Computed values

## PdCo2SiO4 (Fmm2)
PBEsol results
remark: another spin order may be lower
total magnetic moment per formula unit: 5.94 Bohr magnetons

## TiBAsO6 (Ima2)
HSE06 results
total magnetic moment per formula unit: 0.00 Bohr magnetons